Calculated properties

HfTeH2 (I4mm) | PET-OMat-S (machine-learned potential) | minimum optical phonon frequency ω_min at the Γ point (imaginary modes negative): 132.6 cm-1
Y2ScGaO6 (R-3) | LDA+U | electron band mass: 0.82 mₑ
Pt4CuSn(100) surface (C2/m), 6.6 Å thin film | DFT-HSE06 | calculated electronic band gap: 0.00 eV
La2PtCuGe4(010) surface (Amm2), 4.3 Å thin film | DFT-r2SCAN | mean nearest-neighbour (NN) spacing: 2.607 Å | height difference between the highest and lowest nuclei in the film: 2.891 Å | minimum interatomic distance: 2.413 Å
Rb2RhNp3O12 (P-1) | DFT-r2SCAN | m*h (3° off [10−1]): 1.3 mₑ | [1−11] hole mass: 12 mₑ | hole effective mass mh* at 5° from [010]: 15 mₑ
NaMgScTeSe2(01-15) surface (R3m) | DFT-r2SCAN | surface formation energy: 0.46 J/m²
Sr2IrCuIn4 (Amm2) | DFT-r2SCAN | bulk modulus B0: 54 GPa
Ba2InGaS5 (Cmc2_1), p-type conduction | HSE06+SOC | maximum PF/τ at room temperature: 5.2 ×10¹⁰ W/(m K² s) | maximum PF/τ at 600 K: 13 ×10¹⁰ W/(m K² s) | maximum PF/τ at 900 K: 18 ×10¹⁰ W/(m K² s)
ordered Ba0.5Sr0.5As2 (Pm) | r²SCAN+rVV10 | As a-axis RMS displacement at 298 K: 0.108 Å | u_rms(As) along b at 298 K: 0.095 Å | rms vibrational amplitude of arsenic in the c direction at 298 K: 0.121 Å
SrAu2GaSn (Imm2) | PET-MAD-S 1.6 (machine-learned potential) | volume: 23.1 Å³/atom
Nb2NiSi2 (Immm) | AM05 | calculated electronic band gap: 0.00 eV
ordered In0.5Al0.5P0.5Sb0.5(11-20) surface (P3m1), 8.5 Å thin film | LAK | VBM depth below vacuum: 5.36 eV
WFeB2 (Pnma) | DFT-r2SCAN | total magnetic moment per atom: 0.00 μB/atom
GaB2P2Sb(11-20) surface (P3m1), 9.0 Å thin film | HLE16 | VBM depth below vacuum: 6.09 eV
CaCoZn2Ga (P4/mmm) | DFT-r2SCAN | CIE L*: 76 | redness (a*): 0.00 | color parameter b*: 3 | CIE 1976 a,b chroma: 3
alpha-NaFeO2-type KBiSe2(0001) surface, terminated by half a layer of K, with Se beneath, from the bulk band edges | r²SCAN+rVV10 | E_vac − E_CBM: 0.75 eV
Nb5B6 (Cmmm), +1% [010] uniaxial strain | DFT-PBEsol | density of states within about 0.4 eV of the Fermi energy: 0.290 states/eV per atom | strain energy Es: 1.573 meV per atom | σ_uniaxial (tensile > 0): 4.829 GPa
TaCoAl5 (P4/mmm) | DFT-r2SCAN | mean Bader basin volume V_Bader of Ta: 22.0 Å3 | mean Bader basin volume V_Bader of Co: 28.5 Å3 | mean Bader basin volume V_Bader of Al: 11.1 Å3
KCaAt3 (Cmcm) | r²SCAN+rVV10 | E above hull: 3 meV per atom | ρ: 5.53 g/cc | ΔHf (incl. SOC): -1.408 eV/atom
Ca5Pb3 (P6_3/mcm) | DFT-r2SCAN | average Bader charge of Ca: 1.33 e | average Bader charge of Pb: -2.22 e
Pnma palladium monosilicide (011)/I4_1/a barium molybdate (101) junction | r²SCAN+rVV10 | shortest nearest-neighbour distance across the interface: 1.74 Å | interfacial dipole: 3.16 eV
ordered RbSrAs0.5Sb0.5 (P4mm) | PET-MAD-S 1.6 (machine-learned potential) | C44: 4.40 GPa | Voigt-Reuss-Hill Poisson ratio ν_VRH: 0.297 | vL (polycrystal): 2.843 km s⁻¹ | speed of sound (shear waves, polycrystal): 1.529 km s⁻¹ | Debye temperature from elastic constants: 145.7 K
Cmc21 Gd3GaO6(110) on P42/nmc ZrO2(100) | r²SCAN+rVV10 | work of separation: 2.10 J/m² | shortest nearest-neighbour distance across the interface: 2.10 Å | interfacial dipole: -0.23 eV
γ-gallium(II) selenide (R3m), Ga-site vacancy, site 3a: 0 0 0.1 | DFT-HSE06 (remark: further charges may be stable) | zero-phonon line (ZPL) for hole capture at q = -2: 1.59 eV | relaxation energy for hole capture in charge state -2: 0.45 eV | mean phonon energy ħω for hole capture at q = -2: 11 meV | lower-bound estimate of the Huang–Rhys parameter S for hole trapping in charge state -2: 41.9 | classical barrier ΔEb for non-radiative hole capture in the -2 charge state: 0.72 eV | PL band maximum ħω_max for radiative capture of a VBM hole in charge state -2: 1.14 eV
Y6SnSi2 (Immm) | DFT-r2SCAN | total DOS at the Fermi energy calculated with SOC: 0.50 per eV per atom
K8Sb2Se (Immm) | r²SCAN+rVV10 | average Bader charge of K: 0.72 e | average Bader charge of Sb: -2.08 e | average Bader charge of Se: -1.59 e
Y2Zn17 (R-3m) | DFT-r2SCAN | bulk resistivity times mean free path along the axis where the product is largest: 20.6 ×10⁻¹⁶ Ω m²
LiCu2BP2O8(OH)2 (C2/c) | DFT-r2SCAN (remark: without LO-TO splitting) | maximum zone-center phonon frequency (no LO-TO splitting): 3685 cm-1
hcp elemental iron (P6_3/mmc), applied [11-20]–[1-100] shear of +3.6% | WC | density of states within about 0.2 eV of the Fermi energy: 1.181 states/eV per atom | mean carrier speed at the Fermi energy: 3.674 10⁵ m/s | strain energy Es: 8.254 meV per atom | shear component of the stress tensor: 7.340 GPa
MgSc3Ru2 (P4/mmm) | DFT-PBEsol | volume: 18.4 Å³/atom
Ba8Bi4OF2 (I4/mmm) | r²SCAN+rVV10 | occupation n_5p per Ba atom: 5.9 | Ba 5p-band center vs. VBM (occupied states): -13.72 eV | occupation n_6s per Bi atom: 1.8 | Bi 6s-band center vs. VBM (occupied states): -9.52 eV | occupation n_6p per Bi atom: 4.9 | Bi 6p-band center vs. VBM (occupied states): -1.01 eV
Y3IrO7 (P2_1/m) | DFT-r2SCAN | bulk modulus B0: 156 GPa